DFT results

Compound	Space group	System	Method	Remark	Result
MgSiP2	Pna21	self-trapped electron	r²SCAN	no self-trapped carrier was found	E_trap 0.00 eV
trigonal In4 O9 Sc2	P-3c1, #165	self-localized electron	r²SCAN	no self-trapped carrier was found	E_trap 0.00 eV
Ga3AlP4	I-42m	self-trapped electron	r²SCAN	no self-trapped carrier was found	E_trap 0.00 eV
cubic K3Sb	Fm-3m	self-trapped hole	r²SCAN+rVV10	no self-trapped carrier was found	E_trap 0.00 eV
monoclinic Cs3 O8 P2 Y1	P2_1, #4	self-localized electron	r²SCAN	-	E_trap 0.27 eV; depth of the level below the bottom of the conduction band 1.50 eV; lattice deformation energy 1.23 eV
monoclinic Bi1 P1 Sr2 Zn1	P2_1/m, #11	self-localized electron	r²SCAN+rVV10	no self-trapped carrier was found	E_trap 0.00 eV
orthorhombic Y2S3 (yttrium sesquisulfide)	Pnma, #62	small hole polaron	r²SCAN	no self-trapped carrier was found	E_trap 0.00 eV
monoclinic ordered AgAlSe0.5S1.5	C2, #5	small hole polaron	r²SCAN	no self-trapped carrier was found	E_trap 0.00 eV
rhombohedral CdCN2 (cadmium carbodiimide)	R-3m, #166	small hole polaron	r²SCAN	no self-trapped carrier was found	E_trap 0.00 eV
NASICON-type RbSn2(PO4)3	-	small hole polaron	r²SCAN	-	E_trap 0.92 eV; E_t − E_v 2.46 eV; lattice deformation energy 1.54 eV
monoclinic Au1 Ga1 S2	Cc, #9	self-localized electron	r²SCAN	no self-trapped carrier was found	E_trap 0.00 eV
Cu2MgTiS4	I-42m	self-trapped hole	r²SCAN	no self-trapped carrier was found	E_trap 0.00 eV